First-principles data

Task: estimate the PET-OMat-S (machine-learned potential) result for YLaCa$_{2}$ (P4mm).
Answer: elastic constant C44 15.00 GPa, Poisson's ratio (Hill average) 0.290, longitudinal speed of sound in a polycrystal 3.288 km/s, transverse speed of sound in a polycrystal 1.788 km/s and elastic Debye temperature 176.2 K

Task: estimate the SevenNet-l3i5+D3(BJ) (machine-learned potential) result for GaAsSiTe (P3m1).
Answer: elastic constant C44 16.69 GPa and Poisson's ratio (Hill average) 0.313

Task: estimate the r²SCAN result for paraelectric SbSI (Pnma).
Answer: elastic constant C44 13.4 GPa and elastic constant C66 3.8 GPa

Task: estimate the PBEsol result for In$_{4}$NAs$_{2}$Bi (I$\bar{4}$).
Answer: elastic constant C44 26.60 GPa, Poisson's ratio (Hill average) 0.341, longitudinal speed of sound in a polycrystal 3.669 km/s, transverse speed of sound in a polycrystal 1.803 km/s and elastic Debye temperature 202.7 K

Q: What does MACE-MPA-0 (machine-learned potential) give for RhFeBaO$_{6}$ (P312)?
A: The elastic constant C44 is 22.25 GPa, the Poisson's ratio (Hill average) is 0.325, the longitudinal speed of sound in a polycrystal is 4.657 km/s, the transverse speed of sound in a polycrystal is 2.370 km/s and the elastic Debye temperature is 318.5 K.

Task: estimate the PET-OMat-S (machine-learned potential) result for BiLi$_{2}$RbBr$_{6}$ (R$\bar{3}$).
Answer: elastic constant C44 3.53 GPa, highest zone-centre vibration of the computed cell 234.0 cm⁻¹, Poisson's ratio (Hill average) 0.289, longitudinal speed of sound in a polycrystal 2.248 km/s, transverse speed of sound in a polycrystal 1.223 km/s and elastic Debye temperature 122.6 K

Task: estimate the MACE-MPA-0 (machine-learned potential) result for ZrNa$_{2}$SeO$_{6}$ (R$\bar{3}$) (lattice fixed to that of Na$_{2}$ZrTeO$_{6}$).
Answer: elastic constant C44 47.88 GPa, Poisson's ratio (Hill average) 0.258, longitudinal speed of sound in a polycrystal 6.192 km/s, transverse speed of sound in a polycrystal 3.536 km/s and elastic Debye temperature 503.7 K

Q: What does PET-MAD-S 1.6 (machine-learned potential) give for Zr$_{4}$C$_{2}$AsSe (P$\bar{6}$m2)?
A: The elastic constant C44 is 121.6 GPa, the Poisson's ratio (Hill average) is 0.216, the longitudinal speed of sound in a polycrystal is 6.435 km/s, the transverse speed of sound in a polycrystal is 3.872 km/s and the elastic Debye temperature is 501.4 K.